Simulation summary

Calculations on Na₃Mn₂NpS₆ (space group #12) with r2SCAN yield a volume of 20 Å³ per atom.

Calculations on a H interstitial in bulk Janus 2H-MoSeS with r2SCAN+rVV10 with HSE06 band edges yield a unpaired electrons (charge +1) of 0.00, a unpaired electrons (charge 0) of 1 and a unpaired electrons (charge -1) of 0.00.